[GGA-PBEsol] AgPtNiZn [I-4m2]: elastic modulus C13 = 160.8 GPa, elastic modulus C33 = 230.2 GPa, elastic modulus C44 = 65.74 GPa, direction-averaged ω_p = 6.147 eV, free-carrier plasma energy in the ab plane = 6.064 eV, c-axis Drude plasma frequency = 6.311 eV
[GGA-PBEsol] germanium disulfide (GeS2) [P3_121]: elastic modulus C13 = 10.08 GPa, elastic modulus C33 = 98.39 GPa, elastic modulus C44 = 18.23 GPa, Poisson's ratio (Hill) = 0.341, polycrystalline P-wave velocity = 3.521 km s⁻¹, polycrystalline transverse sound velocity = 1.730 km s⁻¹